Calculated properties

Task: estimate the DFT (r2SCAN) result for BeIn2Si5S12 [P1].
Answer: modulus of rigidity (G) 20 GPa and tensile modulus 49 GPa